First-principles data

PET-OMat-S (machine-learned potential) predicts that PtAu3 [R-3m] has a unit-cell volume (hexagonal axes) of 206.9 Å³ and a number of formula units Z of 3.
optB88-vdW gives B1 TiC a unit-cell volume of 81.47 Å³ and a number of atoms in the cell of 8.
PET-MAD-S 1.6+D3(BJ) (machine-learned potential) predicts that pyrite-type SnO2 [Pa-3] has a cell volume (12 atoms) of 131.5 Å³.
DFT-r2SCAN predicts that LaCuGa [P-6m2] has a unit cell volume of 66.39 Å³ and a number of atoms in the cell of 3.
DFT-PBEsol predicts that La5In [P4/mmm] has a conventional cell volume (Z = 1) of 194.8 Å³ and a volume per atom of 32.47 Å³.
MS0 predicts that LaPt4In [Cmmm] has a unit cell volume (Z = 2) of 228.5 Å³ and a volume per atom of 19.04 Å³.
PBE+D3(BJ) predicts that WSSe [P-3m1] has a unit cell volume (Z = 2) of 111.4 Å³ and a volume per atom of 18.57 Å³.
DFT-PBE gives Pb3Zr2O7 [I4/mmm] a unit cell volume of 373.8 Å³ and a number of formula units Z of 2.
DFT-r2SCAN predicts that In4PbBi5 [P3m1] has a cell volume V (Z = 2) of 780.8 Å³.
DFT-PBEsol gives ordered In0.75Ga0.25Se [I422] a volume of the unit cell of 405.8 Å³ and a number of atoms in the cell of 16.
r²SCAN+U gives Fe11TiO16 [Pnnm] a conventional cell volume of 604.8 Å³ and a number of atoms in the cell of 56.
DFT-r2SCAN gives CaAuBi [P6_3/mmc] a volume of the unit cell of 164.1 Å³, a number of atoms in the cell of 6 and a volume per atom of 27.34 Å³.
DFT-PBEsol gives ZnO2 [Pa-3] a conventional cell volume of 115.4 Å³ and a number of formula units Z of 4.
DFT-HSE06 gives IrGeP [Pmn2_1] a volume of the conventional unit cell of 94.14 Å³ and a number of formula units Z of 2.
r²SCAN+rVV10 predicts that CsZn2(BO3)F2 [R32] has a cell volume (hexagonal axes) of 444.1 Å³ and a number of atoms in the cell of 27.
DFT-PBE gives Cd5I8Br2 [I-4] a volume of the unit cell of 1976 Å³ and a number of formula units Z of 2.
rev-vdW-DF2 gives Ti2SiAsTe2 [P-4m2] a unit cell volume of 125.0 Å³, a number of formula units Z of 1 and a volume per atom of 20.84 Å³.
DFT-r2SCAN predicts that FeCoAl2 [P4/mmm] (remark: doubtful: it relaxed to a cell whose proportions differ from the given one's by over 8%) has a unit-cell volume (Z = 1) of 48.18 Å³.
DFT-r2SCAN predicts that La2NiCuAl6 [I4_1md] has a volume of the conventional unit cell of 777.6 Å³, a number of formula units Z of 4 and a volume per atom of 19.44 Å³.
PW91 predicts that ordered Ti0.5Hf0.5Si [Pmmm] has a volume of the conventional unit cell (4 atoms) of 64.89 Å³ and a volume per atom of 16.22 Å³.
DFT (LDA) gives CO2 [P4_2/mnm] a conventional cell volume of 48.85 Å³ and a number of atoms in the cell of 6.
DFT-PBEsol gives V4WO13 [Pmm2] a unit cell volume (Z = 1) of 228.8 Å³ and a volume per atom of 12.71 Å³.
r²SCAN+rVV10 gives Fr2HgI4 [P2_1/m] a volume of the conventional unit cell of 678.4 Å³ and a number of formula units Z of 2.
DFT-r2SCAN gives Ta5Mo3 [P4/mmm] a unit cell volume (8 atoms) of 135.8 Å³ and a volume per atom of 16.97 Å³.
DFT-PBE gives ErCo4Ge2 [P4_2/mnm] a cell volume V (14 atoms) of 192.9 Å³.
DFT-r2SCAN gives MgSc2Ir [P4/mmm] a volume of the unit cell of 81.81 Å³, a number of atoms in the cell of 4 and a volume per atom of 20.45 Å³.
DFT-PBEsol gives Pa3Sb4 [I-43d] a unit-cell volume (28 atoms) of 734.7 Å³ and a volume per atom of 26.24 Å³.
DFT-PBEsol gives Hf3CN2 [Immm] a unit cell volume (12 atoms) of 140.3 Å³.
vdW-DF-C09 gives Ta4CN [P-3m1] a conventional cell volume (Z = 1) of 80.68 Å³ and a volume per atom of 13.45 Å³.
Stillinger-Weber (force field) predicts that Zn2CdSe3 [Cmc2_1] has a volume of the conventional unit cell (Z = 4) of 583.7 Å³.
PET-MAD-S 1.6 (machine-learned potential) gives CaAuAlGe [R3m] a cell volume (hexagonal axes, 12 atoms) of 260.1 Å³.
DFT-r2SCAN predicts that ζ-MnZn13 has a unit-cell volume (28 atoms) of 412.2 Å³.